{"compound": "Cl2 Re3 Se4 Tl1", "space_group": "P-1", "method": "r2SCAN+rVV10", "effective mass of holes at 9° to the bc-plane normal [m_0]": 1.5, "m_h* (9° from b) [m_0]": 11, "hole mass 7° off the ab-plane normal [m_0]": 18}
{"compound": "Cu3 O8 Rb7", "space_group": "P1", "method": "r2SCAN", "hole mass m_h at 4 degrees from [011] [m_0]": 17, "hole mass m_h at 22 degrees from [1−11] [m_0]": 41}
{"compound": "Mn2 O8 Ra3", "space_group": "R-3m", "method": "r2SCAN+U", "m* of holes parallel to the (001) plane [m_0]": 7.2, "hole eff. mass (c direction) [m_0]": 14}
{"compound": "C22H28N4O6", "space_group": "P-1", "method": "r2SCAN+rVV10", "m* of holes at 2° from the a-axis [m_0]": 49}
{"compound": "Cl2 F1 Rb3", "space_group": "Immm", "method": "r2SCAN+rVV10", "hole effective mass along the b axis [m_0]": 1.9, "a-axis hole mass m_h,a [m_0]": 3.0, "hole eff. mass (c direction) [m_0]": 11}
{"compound": "PdIBr", "space_group": "P21/c", "method": "r2SCAN+rVV10", "hole effective mass along the b axis [m_0]": 0.59, "effective mass of holes in the [101] direction [m_0]": 0.72, "effective mass of holes in the [10−1] direction [m_0]": 5.0}
{"compound": "Cr3Am(BO3)4", "space_group": "C2", "method": "r2SCAN+U", "hole mass m_h at 14 degrees from [10−1] [m_0]": 9.1, "hole effective mass along the b axis [m_0]": 11, "hole mass m_h at 2 degrees from [101] [m_0]": 27}
{"compound": "La4 O7 Pt1", "space_group": "C2/m", "method": "r2SCAN", "hole effective mass along the b axis [m_0]": 0.68, "hole eff. mass (c direction) [m_0]": 4.9}